First-principles data

Crystal  Space group  Theory  Remark  Total magnetic moment [μB/formula unit]
Rb2MnI6  Fm-3m  DFT-PBE  -  0.00
Ca4Pt2FeNiN2  I4/mmm  DFT-HSE06  doubtful; another spin order may be lower  1.88
Sr2Rh3Sn  R-3m  DFT-r2SCAN  -  0.00
MgBeCu2F8  P-1  r2SCAN+SOC  another spin order may be lower  2.00
ScZrCN  R3m  DFT-r2SCAN  -  0.00
Cs2MnVO4  I-4  r2SCAN+rVV10  -  4.0
Ti3Sb  I4/mcm  DFT-r2SCAN  -  0.00
AgCrTe2  R-3m  DFT-HSE06  other calculations of this phase find no net moment  3.0
Sr2SbCoO5  Ima2  PBE+U  -  0.00
B27 hafnium monoboride  -  r2SCAN+rVV10  -  0.00
NaLi2AlS3  Pnma  HSE06+D3  -  0.00
ZrNbSe  P4/nmm  DFT-r2SCAN  -  0.00
lanthanum cobaltate (LaCoO3)  Imma  SOGGA  another spin order may be lower  1.17
Cs6Fe2O5  C2/m  DFT-r2SCAN  -  0.00
zirconium dicarbonate (Zr(CO3)2)  C2/c  r2SCAN+rVV10  -  0.00
Rb2TeBr4  P4/mmm  r2SCAN+rVV10  -  0.00
Rb3Mn4F12  Im-3m  r2SCAN+U  -  19.0
RuSi3O8  Immm  DFT-PBEsol  not the ground state  1.66
Sr5Nb5O17  Pnnm  DFT-r2SCAN  -  0.00
Ti3Re  Immm  DFT-r2SCAN  -  0.00
Li4Ni5O10  P-1  DFT-r2SCAN  -  0.00
GdAgTe2  P-421m  r2SCAN+rVV10  -  0.00
TbScNb2O8  C2  DFT-PBEsol  4f moments left out  0.00
Mn2FeAsO7  Cm  DFT-r2SCAN  another spin order may be lower  13.00
BaNb2Ni  Cmce  DFT-r2SCAN  the magnetic order is undecided  0.05
V2Fe3Ni3  Pmmm  DFT-r2SCAN  doubtful  3.63
VCu2Bi  I4/mmm  r2SCAN+rVV10  -  0.00
Fe5Ir  Cmmm  DFT-HSE06  -  15.47
LiPtSe  F-43m  r2SCAN+rVV10  -  0.00
Rb5AuBi2  R-3m  r2SCAN+rVV10  -  0.00
Ba3RuFe2O9  P-3m1  HSEsol  -  12.0
FeCo3Ga2  P4/mmm  HSE12s  doubtful: the cells may be in different spin or electronic states, so their differences needn't come from the stated change  8.23